Calculated properties

[r²SCAN+U+rVV10] Rb3NaV2Br9 in C2/m: calculated band gap = 0.09 eV
[HSE] MoO7P2 in Pa-3: calculated band gap = 1.71 eV